Co3Ni4Cu3 (P3m1) was studied in EAM (force field), where its volume of the conventional unit cell equals 113.2 Å³, its number of atoms in the cell equals 10 and its volume per atom equals 11.32 Å³.
Ba2Cu(PO4)2 (C2/m) was studied in r2SCAN meta-GGA, where its volume of the conventional unit cell (Z = 2) equals 416.8 Å³.
Within GGA-PBEsol, rhombohedral LAO is found to have a volume of the conventional unit cell (hexagonal axes, 30 atoms) of 324.9 Å³.
Within HSE06 hybrid DFT, Mg5FeNi2O8 (P4/mmm) (remark: not the ground state) is found to have a volume of the conventional unit cell of 150.0 Å³ and a number of formula units Z of 1.
Within DFT-LDA, BaAg2SnSe3Te (P1) is found to have a volume of the conventional unit cell of 218.8 Å³ and a number of atoms in the cell of 8.
Within r2SCAN meta-GGA, orthorhombic Li4HfS4 (lithium hafnium sulfide) (Pnma) is found to have a volume of the conventional unit cell of 719.3 Å³, a number of atoms in the cell of 36 and a volume per atom of 19.98 Å³.
Within r2SCAN+U+rVV10, triclinic CoSbO2(PO4) (P-1) is found to have a volume of the conventional unit cell (18 atoms) of 201.6 Å³ and a volume per atom of 11.20 Å³.
monoclinic Nd4Mg7Ge6 (neodymium magnesium germanide) (C2/m) was studied in r2SCAN meta-GGA, where its volume of the conventional unit cell (Z = 2) equals 776.6 Å³.
Within r2SCAN meta-GGA, triclinic GaNb5O12 (gallium niobium oxide) (P-1) is found to have a volume of the conventional unit cell (Z = 1) of 206.5 Å³.
Within SevenNet-l3i5 (machine-learned potential), cubic intermetallic YRu (Pm-3m) is found to have a volume of the conventional unit cell of 39.76 Å³ and a number of atoms in the cell of 2.
orthorhombic SrCaMgP2 (strontium calcium magnesium phosphide) (Cmc21) was studied in r2SCAN meta-GGA, where its volume of the conventional unit cell equals 498.4 Å³ and its number of formula units Z equals 4.
rhombohedral Zr6CAs (R-3) was studied in r2SCAN+SOC, where its volume of the conventional unit cell (hexagonal axes) equals 486.4 Å³ and its number of atoms in the cell equals 24.
Within r2SCAN+U, tetragonal RbFePdF6 (rubidium iron palladium fluoride) (P42/mmc) is found to have a volume of the conventional unit cell of 279.2 Å³ and a number of atoms in the cell of 18.
inverse Heusler Mn2RuSi (F-43m) was studied in r2SCAN meta-GGA, where its volume of the conventional unit cell (Z = 4) equals 195.0 Å³ and its volume per atom equals 12.19 Å³.
Within GGA-PBEsol, tetragonal intermetallic V2RhPd (P4/mmm) is found to have a volume of the conventional unit cell (4 atoms) of 53.63 Å³.
Within PBEsol+D3(BJ), tetragonal LiBSiO4 (I-4) is found to have a volume of the conventional unit cell of 131.6 Å³ and a number of formula units Z of 2.